First-principles data

At the PBEsol level, cubic Mg2Ge (remark: doubtful: the gap is so narrow that the bands may be crossed or inverted) shows a calculated E_gap of 0.08 eV. Experiment gives it a band gap of 0.57 eV (0 K, indirect). According to HSE06, Li5CuO3 (space group Immm) has a calculated E_gap of 4.04 eV. According to HSE06, alpha-RuP4 (space group P21/c) has a calculated E_gap of 1.49 eV. In the lab, it shows a band gap of 0.38 eV (r, CdP4 type, powder, 300 to 500 K, thermal gap, twice the resistivity activation energy, resistivity vs temperature). According to r2SCAN, the sodium strontium uranium oxide Na2Sr2U3O12 (space group #166) has a calculated E_gap of 2.23 eV. According to r2SCAN+D4, AgCuTeBr6 (space group R3) has a calculated E_gap of 1.56 eV. At the WC level, MgZnSe2 (space group R3m) shows a calculated E_gap of 1.53 eV. According to G0W0 with spin-orbit coupling, RbPoF5 (space group #107) has a calculated E_gap of 8.88 eV. At the PBE level, Ru3Ag intermetallic (space group #123) shows a calculated E_gap of 0.00 eV. At the r2SCAN+rVV10 level, Cd(NH3)2Br2 (space group #35) shows a calculated E_gap of 3.78 eV. At the PBE0 level, the scandium aluminum nitride ScAl2N3 (space group #156) (uniaxially strained by +2% along [0001]) shows a calculated E_gap of 4.86 eV. At the PBEsol level, the niobium titanium carbide Nb2TiC3 (space group #71) shows a calculated E_gap of 0.00 eV. According to r2SCAN, Ra4AuHg2Tl intermetallic (space group #166) has a calculated E_gap of 0.00 eV. At the r2SCAN+D4 level, As2F4 (space group Pnnm) shows a calculated E_gap of 0.94 eV. At the HSE06 level, the barium indium iodide BaInI3 (space group #161) shows a calculated E_gap of 3.34 eV. At the r2SCAN level, skutterudite ThOs4P12 shows a calculated E_gap of 0.49 eV. At the r2SCAN level, BaCoF4 (space group Cmc21) shows a calculated E_gap of 1.54 eV.